Computed values

When Hf on Si's site in amorphous Si4O5N2 is calculated with hybrid DFT (HSE06) (remark: this method missed its lab check in oxides; a learned potential made the glass; HSE06 spreads holes too much in silica; only 3 of 6 sites gave a value; often inside a band), the standard deviation over sites of the vertical level above valence band (charge 0 to -1) is 0.42 eV.

We ran mBEEF on Sc2HfN2 [Immm] and found that its density of states within about 0.2 eV of the Fermi level is 0.487 states/eV per atom.

When Ca7VN6 [Pbcn, orthorhombic] is calculated with DFT (r2SCAN), the nearest neighbours (V–N) is 1.82 Å and the nearest neighbours (Ca–N) is 2.35 Å.

We ran PET-OMat-S (machine-learned potential) on Ru2RhNi2Ga5 [R-3m] (-0.5% uniaxial strain along [0001]) and found that its volume is 13.3 Å³/atom.

We ran r²SCAN+U+rVV10 on C6H12CaMnO12 [C2/c] and found that its energy above hull is 71 meV/atom and its density is 2.11 g/cm³.

When RbDyS2 [R-3m] is calculated with r²SCAN+rVV10, the bulk modulus is 50 GPa.

We ran DFT (r2SCAN) on SrAg2TiS4 [I222, orthorhombic] and found that its largest longitudinal e is 0.21 C/m², its largest longitudinal d is 8.6 pC/N, its largest shear d is 19.4 pC/N, its size of hydrostatic d is 0.0 pC/N, its largest longitudinal g is 56.6 mV m/N and its largest thickness coupling k2 is 0.5 %.

We ran PET-OMat-S (machine-learned potential) on NaBTiO4 [I-4, tetragonal] and found that its shear modulus (Hill average) is 34.46 GPa, its Young's modulus (Hill average) is 87.04 GPa, its elastic constant C11 is 112.3 GPa, its elastic constant C12 is 27.87 GPa, its elastic constant C13 is 40.69 GPa and its elastic constant C33 is 108.4 GPa.

We ran DFT (PBEsol) on Ni3PtAl4 [Pmmm, orthorhombic] (on the lattice of Ru3PtAl4) and found that its theoretical band gap is 0.00 eV.

When SrCoHf2N4 [Cmcm, orthorhombic] is calculated with DFT (r2SCAN), the Curie Weiss temperature is -363 K.

We ran DFT (r2SCAN) on Hf3Si4AsTe [Cmcm] and found that its net magnetic moment is 0.00 μB/atom.

We ran r²SCAN+U on Sr2CrRuO6 [C2/m, monoclinic] and found that its electron density of states mass is 2.0 m_e, its effective density of conduction states at 300 K is 7.1e+19 per cm³, its distance to the next conduction band of its spin is 0.03 eV, its distance to the conduction bottom of the other spin is 1.03 eV, its hole mass is 3.0 m_e and its hole density of states mass is 7.1 m_e.